{"compound": "Y2PtIn8", "space_group": "P4/mmm, tetragonal", "method": "r2SCAN meta-GGA", "colour CIELAB (L*)": 85, "colour CIELAB (a*)": 0.00, "colour CIELAB (b*)": 0.00, "colour CIELAB (C*)": 0.00}